According to r2SCAN, P2Se2O9 in Cc (remark: signs depend on the cell's orientation) has a d11 coefficient of -5.0 pC/N, a d12 coefficient of 14.0 pC/N, a d13 coefficient of -3.3 pC/N, a d15 coefficient of -15.7 pC/N, a d24 coefficient of -1.9 pC/N and a d26 coefficient of -7.6 pC/N. According to r²SCAN+U+rVV10 and HSE06, NH4VO(PO4)·H2O in P21 (remark: signs depend on the cell's orientation) has a d34 coefficient of -1.6 pC/N and a d36 coefficient of -1.7 pC/N. According to r²SCAN+rVV10 and r²SCAN, BaZnOTe in P63mc (remark: signs depend on the cell's orientation) has a d15 coefficient of 8.9 pC/N, a d31 coefficient of -0.1 pC/N and a d33 coefficient of 1.8 pC/N. At the r2SCAN level, ordered Mg0.5Hg0.25Zn0.25S in I-42m (remark: signs depend on the cell's orientation) shows a d14 coefficient of -9.5 pC/N and a d36 coefficient of -10.1 pC/N. At the r²SCAN and HSE06 level, GdY3O6 in C2 (remark: signs depend on the cell's orientation) shows a d14 coefficient of 0.0 pC/N, a d16 coefficient of 0.1 pC/N, a d21 coefficient of 0.0 pC/N, a d22 coefficient of 0.2 pC/N, a d23 coefficient of 0.0 pC/N and a d25 coefficient of 0.0 pC/N. According to r²SCAN+U and HSE06, BaLaBiNiO6 in P1 (remark: signs depend on the cell's orientation) has a d31 coefficient of -1.7 pC/N, a d32 coefficient of 2.1 pC/N, a d33 coefficient of -0.9 pC/N, a d34 coefficient of 2.7 pC/N, a d35 coefficient of -4.3 pC/N and a d36 coefficient of -0.5 pC/N. According to r²SCAN+rVV10 and r²SCAN, ordered Cd0.5Zn0.5Te0.5Se0.5 in R3m (remark: signs depend on the cell's orientation) has a d15 coefficient of -2.9 pC/N, a d22 coefficient of 1.6 pC/N, a d31 coefficient of 0.0 pC/N and a d33 coefficient of 0.7 pC/N. At the r2SCAN level, YSiF7 in P21 (remark: signs depend on the cell's orientation) shows a d14 coefficient of 1.7 pC/N, a d16 coefficient of -2.2 pC/N, a d21 coefficient of 2.6 pC/N, a d22 coefficient of -9.0 pC/N, a d23 coefficient of -0.4 pC/N and a d25 coefficient of 1.5 pC/N. At the r2SCAN level, AgHg2AlS4 in I-42m (remark: signs depend on the cell's orientation) shows a d14 coefficient of -34.0 pC/N and a d36 coefficient of -13.9 pC/N. At the r²SCAN+rVV10 and r²SCAN level, WOBr4 in I4 (remark: signs depend on the cell's orientation) shows a d14 coefficient of -0.3 pC/N, a d15 coefficient of 4.9 pC/N, a d31 coefficient of -7.7 pC/N and a d33 coefficient of 28.3 pC/N. According to r2SCAN, ZnBe3Te4 in P-43m (remark: signs depend on the cell's orientation) has a d14 coefficient of -4.2 pC/N. At the r2SCAN level, HfZrON2 in I4mm (remark: signs depend on the cell's orientation) shows a d15 coefficient of 0.4 pC/N, a d31 coefficient of 0.0 pC/N and a d33 coefficient of 0.2 pC/N. At the r2SCAN level, CuGaSeS in Cc (remark: signs depend on the cell's orientation) shows a d31 coefficient of -0.1 pC/N, a d32 coefficient of 0.1 pC/N, a d33 coefficient of 0.0 pC/N and a d35 coefficient of 0.1 pC/N. At the r2SCAN level, Cd3O2S in Cc (remark: signs depend on the cell's orientation) shows a d31 coefficient of 7.6 pC/N, a d32 coefficient of 8.2 pC/N, a d33 coefficient of -16.5 pC/N and a d35 coefficient of -4.5 pC/N. At the r²SCAN+rVV10 and r²SCAN level, ordered Sn0.5Ge0.5S in Pmc21 (remark: signs depend on the cell's orientation) shows a d15 coefficient of -2.3 pC/N, a d24 coefficient of -5.9 pC/N, a d31 coefficient of -0.6 pC/N, a d32 coefficient of -2.0 pC/N and a d33 coefficient of -18.4 pC/N. At the r²SCAN+rVV10 and r²SCAN level, YInTeSe in R3m (remark: signs depend on the cell's orientation) shows a d15 coefficient of 26.2 pC/N, a d22 coefficient of -1.7 pC/N, a d31 coefficient of 10.0 pC/N and a d33 coefficient of 10.1 pC/N.